Calculated properties

compound  space group  system  functional  remark  result  experimental value
ordered Hf0.5Zr0.5O2  No. 115  +1.2% (001) biaxial strain  GGA-PBEsol  -  V/N 11.2 A^3/atom  -
Zr4NiP  P4/mcc  -  r²SCAN  -  K0 131 GPa  -
Cl6PtRa  No. 166  -  GGA-PBEsol  -  C33 71.51 GPa; C44 14.84 GPa; isotropic Poisson ratio (VRH) 0.306; aggregate compressional wave velocity VP 2.748 km s⁻¹; transverse elastic wave velocity in the polycrystal 1.452 km s⁻¹; Debye temperature (elastic) 163.8 K  -
MoSeS  P-3m1  interstitial H  r²SCAN+rVV10 with HSE06 band edges  further charges may be stable  ε(1+/1−) − Ev 1.09 eV; Ec − ε(1+/1−) 0.20 eV  -
LaPd2Si2  No. 129  -  r²SCAN  -  enthalpy of formation -0.94 eV/atom  -
potassium metasilicate  No. 64  -  r²SCAN  -  n-type DOS effective mass 0.47 m_0; conduction band effective density of states Nc at 300 K 8.1e+18 cm⁻³; energy separation to the next conduction band 0.95 eV; effective hole mass 14 m_0; hole density-of-states effective mass 15 m_0; hole effective density of states (Nv) at 300 K 1.5e+21 cm⁻³  -
Na3Np2PuS6  No. 12  -  r²SCAN  -  calculated smallest direct band-gap energy Eg,dir 0.62 eV  -
Ge2YZr  No. 57  -  r²SCAN+rVV10  -  crystal density 6.60 g/cc; signed distance to the hull of all other phases (positive above) 19 meV/atom; cohesive energy per atom 5.55 eV/atom; Fermi-level density of states 0.33 per eV per atom  -
C9H7ClN2O2  No. 2  -  HSE06  -  calculated band gap 2.34 eV  -
W2Fe5SiB2  P4/mbm  -  r²SCAN  -  average QTAIM charge of W 0.77 e; average QTAIM charge of Fe -0.10 e; average QTAIM charge of Si 0.24 e; average QTAIM charge of B -0.63 e  -
Cl10RuY6  No. 2  -  r²SCAN+rVV10  -  average QTAIM charge of Y 1.82 e; average QTAIM charge of Ru -2.87 e; average QTAIM charge of Cl -0.80 e  -
C4NTi5  No. 166  -  r²SCAN  metallic, and in good metals electrons carry most of the heat  B/G ratio 1.31; longitudinal speed of sound 10.4 km s⁻¹; transverse acoustic velocity 6.41 km s⁻¹; Debye-averaged speed of sound 7.08 km s⁻¹; θ_Debye 978 K; κL,min 2.8 W m-1 K-1  -
Ag3BiTe3  No. 148  -  r²SCAN+rVV10  without LO-TO splitting  highest optical phonon frequency at Γ 138 cm^-1  -
Br9Rb3Ti2  No. 36  -  r²SCAN+U+rVV10  -  enthalpy of formation -1.72 eV/atom  Br9Rb3Ti2 (phase not stated): formation enthalpy = -606.4 kcal/mol
perovskite cerium scandate  -  -  r²SCAN+U  without LO-TO splitting  highest optical phonon frequency at Γ 660 cm^-1  -
Ba2Ir3PtSb4  No. 115  -  r²SCAN  -  n(Sb 5s) per atom summed over filled states 1.7; Sb 5s-band center vs. EF (occupied states) -10.00 eV; n(Sb 5p) per atom summed over filled states 3.5; Sb 5p-band center vs. EF (occupied states) -3.82 eV  -